Calculated properties

* AgAlSnTe4 (I-4): AFQMC on the volume (with the RPA's size correction) auxiliary-field QMC bulk modulus B 28.9 GPa, volume from auxiliary-field quantum Monte Carlo 32.99 Å³ per atom, relative change in cell volume on going from DFT to auxiliary-field QMC -2.8 %